DFT results

Crystal & Symmetry & Functional & Result \\
\hline
cubic Hf3 O8 Sn1 & Pm-3m & DFT (r2SCAN) & unit-cell volume 128.6 Å³; number of formula units Z 1 \\
rhombohedral Ag1 Al2 Ni1 & R3m & DFT-PBEsol & unit-cell volume (hexagonal axes, 12 atoms) 174.1 Å³ \\